First-principles data

Ba2AlNbO6 (space group Pmm2) / PBE / unit cell volume: 131.3 Å³ / number of atoms in the cell: 10
D022 NbPd3 (space group I4/mmm) / PBEsol / cell volume V (Z = 2): 119.6 Å³ / volume per atom: 14.95 Å³
Cd1 P2 Pb1 (space group R3m) / PET-MAD-S 1.6 (machine-learned potential) / volume of the unit cell (hexagonal axes, Z = 3): 326.1 Å³ / volume per atom: 27.18 Å³
full-Heusler MnIr$_{2}$Si / r²SCAN / volume of the unit cell: 215.3 Å³ / number of atoms in the cell: 16 / volume per atom: 13.46 Å³
Cl1 F1 H8 N2 (space group F$\bar{4}$3m) / rVV10 / cell volume (48 atoms): 375.9 Å³
Co2 Pb5 (space group R$\bar{3}$m) / WC / unit cell volume (hexagonal axes): 499.6 Å³ / number of formula units Z: 3
Ge1 Na2 Sn1 (space group P1) / r²SCAN / unit cell volume: 313.6 Å³ / number of formula units Z: 3
Sc2O3 (space group P-3m1) / PBEsol / volume of the unit cell: 54.03 Å³ / number of formula units Z: 1
Ga1 Ni2 V1 (space group Fm$\bar{3}$m) / LAK / volume of the unit cell: 197.4 Å³ / number of formula units Z: 4 / volume per atom: 12.34 Å³
YTaIr2Sb2 (space group Pmn21) / PET-MAD-S 1.6 (machine-learned potential) / cell volume V (12 atoms): 259.7 Å³
B1 Ga2 N8 P3 (space group R3) / r²SCAN / cell volume (hexagonal axes): 1261 Å³ / number of atoms in the cell: 126
Fe1 Mg1 Pt2 (space group P4/mmm) / HSE06 / unit cell volume (Z = 1): 59.95 Å³
La1 Pd2 Sb1 Sn1 (space group P4/nmm) / r²SCAN / cell volume V (10 atoms): 226.7 Å³
Br1 Cl1 Sr1 (space group Pnma) / r2SCAN+rVV10 / volume of the conventional unit cell (Z = 4): 324.6 Å³
Ca4DyO(BO3)3 (space group Cm) / r²SCAN / cell volume: 444.6 Å³ / number of atoms in the cell: 36
Bi2 La1 Mg2 (space group P$\bar{3}$m1) / r²SCAN / unit cell volume: 154.4 Å³ / number of atoms in the cell: 5 / volume per atom: 30.88 Å³
Mg1 O6 Zn5 (space group P31m) / rigid-ion Morse (force field) / conventional cell volume (12 atoms): 140.4 Å³ / volume per atom: 11.70 Å³
fcc Cu / optB88-vdW / unit cell volume: 47.83 Å³ / number of atoms in the cell: 4
Cs2LiSb (space group F-43m) / HSE06 / unit cell volume (16 atoms): 622.3 Å³
Ca1 Se4 Sr3 (space group Pm$\bar{3}$m) / LDA / volume of the unit cell: 224.2 Å³ / number of formula units Z: 1 / volume per atom: 28.02 Å³
Ga1 Ge1 Rb1 (space group P4/nmm) / r2SCAN+rVV10 / unit cell volume: 161.7 Å³ / number of formula units Z: 2
CaF2 (space group Fm-3m) / r²SCAN / volume of the unit cell (12 atoms): 161.4 Å³ / volume per atom: 13.45 Å³
Ga3 P2 Sb1 (space group P3m1) / PBEsol / volume of the conventional unit cell (6 atoms): 136.5 Å³ / volume per atom: 22.75 Å³
Ga2 Sc1 (space group Cmcm) / r²SCAN / unit cell volume (Z = 4): 219.9 Å³ / volume per atom: 18.32 Å³
Mo2 Ta3 W2 (space group Fmmm) / PBEsol / volume of the conventional unit cell: 456.7 Å³ / number of formula units Z: 4
Ni5 Sn1 (space group Cmmm) / PBEsol / volume of the unit cell (12 atoms): 140.7 Å³ / volume per atom: 11.73 Å³
AgCrO4 (space group P-1) / r2SCANh / unit-cell volume: 169.2 Å³ / number of formula units Z: 2 / volume per atom: 14.10 Å³
Li3Be2(PO4)F4 (space group I-4) / r²SCAN / conventional cell volume: 566.7 Å³ / number of atoms in the cell: 56 / volume per atom: 10.12 Å³
Co1 Cu1 Ti1 (space group Cmcm) / SevenNet-l3i5 (machine-learned potential) / unit cell volume: 152.2 Å³ / number of formula units Z: 4
hcp Fe / MEAM (force field) / cell volume V: 23.52 Å³ / number of atoms in the cell: 2
Co1 Cu1 Ga1 Ni1 (space group F$\bar{4}$3m) / RPBE / volume of the conventional unit cell: 196.6 Å³ / number of formula units Z: 4
rutile GeO$_{2}$ (space group P4$_{2}$/mnm) / revPBE / cell volume: 59.58 Å³ / number of atoms in the cell: 6 / volume per atom: 9.930 Å³